{"formula": "F7HfPu", "sg": "P2_1", "xc": "r²SCAN+U", "cell volume [Å³]": 301.9, "number of formula units Z": 2}
{"formula": "Ag2BaGaGe", "sg": "I4mm", "xc": "MACE-MPA-0 (machine-learned potential)", "cell volume [Å³]": 237.9, "number of formula units Z": 2}
{"formula": "AlN8Sc5Y2", "sg": "P4/mmm", "xc": "PET-MAD-S 1.6 (machine-learned potential)", "cell volume [Å³]": 190.4, "number of formula units Z": 1}
{"formula": "Ba3Lu2O6", "sg": "I4/mmm", "xc": "MACE-MPA-0 (machine-learned potential)", "cell volume [Å³]": 405.5, "number of atoms in the cell": 22}
{"formula": "AsGeNi2", "sg": "P-6m2", "xc": "DFT-r2SCAN", "cell volume (Z = 1) [Å³]": 55.48, "volume per atom [Å³]": 13.87}
{"formula": "O3SnTi", "sg": "Amm2", "xc": "MS2", "cell volume [Å³]": 123.5, "number of formula units Z": 2}
{"formula": "CdHgS2", "sg": "Cm", "xc": "DFT-PBEsol", "cell volume [Å³]": 603.3, "number of formula units Z": 6, "volume per atom [Å³]": 25.14}
{"formula": "Al2CoNi", "sg": "P4/mmm", "xc": "WC", "cell volume [Å³]": 46.43, "number of formula units Z": 1}
{"formula": "CdCu2GeTe4", "sg": "I-42m", "xc": "ωB97X", "cell volume (Z = 2) [Å³]": 467.8}
{"formula": "Au2Se4SnZn", "sg": "I-42m", "xc": "PET-OMAD-S (machine-learned potential)", "cell volume (Z = 2) [Å³]": 408.7, "volume per atom [Å³]": 25.54}
{"formula": "AsBi2Ca4SbZn2", "sg": "Cm", "xc": "PET-MAD-S 1.6 (machine-learned potential)", "cell volume (20 atoms) [Å³]": 549.6}
{"formula": "AlC2LuMg", "sg": "P-4m2", "xc": "DFT-PBE", "cell volume [Å³]": 75.27, "number of formula units Z": 1, "volume per atom [Å³]": 15.05}